Calculations on In2Al2Se3Te in Pm with DSH yield a theoretical electronic band gap of 1.7 eV.